Computed values

r2SCAN run on orthorhombic intermetallic Cu7Zn2Ga2 (Imm2) finished: absorptive part of the interband relative permittivity at 0.5 eV = 101, absorptive part of the interband relative permittivity at 0.75 eV = 53, absorptive part of the interband relative permittivity at 1 eV = 38, absorptive part of the interband relative permittivity at 1.25 eV = 25, absorptive part of the interband relative permittivity at 1.5 eV = 20, absorptive part of the interband relative permittivity at 2 eV = 7.5
r2SCAN run on Y2Pt3AgGe4 (P-4m2) finished: absorptive part of the interband relative permittivity at 0.5 eV = 42, absorptive part of the interband relative permittivity at 0.75 eV = 28, absorptive part of the interband relative permittivity at 1 eV = 23, absorptive part of the interband relative permittivity at 1.25 eV = 22, absorptive part of the interband relative permittivity at 1.5 eV = 17, absorptive part of the interband relative permittivity at 2 eV = 11
r2SCAN run on tetragonal scandium rhodium palladium boride ScRh2PdB (P4/mmm) finished: absorptive part of the interband relative permittivity at 3 eV = 16, absorptive part of the interband relative permittivity at 5 eV = 7.5
r2SCAN run on tetragonal intermetallic HfCo2Pd (P4/mmm) finished: absorptive part of the interband relative permittivity at 0.5 eV = 19, absorptive part of the interband relative permittivity at 0.75 eV = 17, absorptive part of the interband relative permittivity at 1 eV = 15, absorptive part of the interband relative permittivity at 1.25 eV = 19, absorptive part of the interband relative permittivity at 1.5 eV = 17, absorptive part of the interband relative permittivity at 2 eV = 30
r2SCAN run on orthorhombic intermetallic CaMg5Pt2 (Immm) finished: absorptive part of the interband relative permittivity at 0.5 eV = 83, absorptive part of the interband relative permittivity at 0.75 eV = 44, absorptive part of the interband relative permittivity at 1 eV = 31, absorptive part of the interband relative permittivity at 1.25 eV = 22, absorptive part of the interband relative permittivity at 1.5 eV = 17, absorptive part of the interband relative permittivity at 2 eV = 10
r2SCAN run on orthorhombic Zr4C2P (Cmcm) finished: absorptive part of the interband relative permittivity at 0.5 eV = 35, absorptive part of the interband relative permittivity at 0.75 eV = 41, absorptive part of the interband relative permittivity at 1 eV = 37, absorptive part of the interband relative permittivity at 1.25 eV = 27, absorptive part of the interband relative permittivity at 1.5 eV = 21, absorptive part of the interband relative permittivity at 2 eV = 13
r2SCAN run on orthorhombic thulium nickel carbide TmNiC2 (Amm2) finished: absorptive part of the interband relative permittivity at 0.5 eV = 3.3, absorptive part of the interband relative permittivity at 0.75 eV = 5.7, absorptive part of the interband relative permittivity at 1 eV = 5.6, absorptive part of the interband relative permittivity at 1.25 eV = 6.5, absorptive part of the interband relative permittivity at 1.5 eV = 8.6, absorptive part of the interband relative permittivity at 2 eV = 15
r2SCAN run on trigonal HfTiCSe (P-3m1) finished: absorptive part of the interband relative permittivity at 0.5 eV = 49, absorptive part of the interband relative permittivity at 0.75 eV = 41, absorptive part of the interband relative permittivity at 1 eV = 34, absorptive part of the interband relative permittivity at 1.25 eV = 27, absorptive part of the interband relative permittivity at 1.5 eV = 22, absorptive part of the interband relative permittivity at 2 eV = 12
r2SCAN run on cubic intermetallic Rh2ZrAl (Fm-3m) finished: absorptive part of the interband relative permittivity at 3 eV = 18, absorptive part of the interband relative permittivity at 5 eV = 14
r2SCAN run on trigonal ordered Zr0.5Ti1.5C (P-3m1) finished: absorptive part of the interband relative permittivity at 3 eV = 12, absorptive part of the interband relative permittivity at 5 eV = 11
r2SCAN run on trigonal intermetallic Sr2IrIn6 (P-3m1) finished: absorptive part of the interband relative permittivity at 0.5 eV = 100, absorptive part of the interband relative permittivity at 0.75 eV = 64, absorptive part of the interband relative permittivity at 1 eV = 54, absorptive part of the interband relative permittivity at 1.25 eV = 42, absorptive part of the interband relative permittivity at 1.5 eV = 28, absorptive part of the interband relative permittivity at 2 eV = 17
r2SCAN run on tetragonal intermetallic Mg3Ag7Ga2 (I4/mmm) finished: absorptive part of the interband relative permittivity at 0.5 eV = 53, absorptive part of the interband relative permittivity at 0.75 eV = 54, absorptive part of the interband relative permittivity at 1 eV = 22, absorptive part of the interband relative permittivity at 1.25 eV = 9.1, absorptive part of the interband relative permittivity at 1.5 eV = 9.0, absorptive part of the interband relative permittivity at 2 eV = 13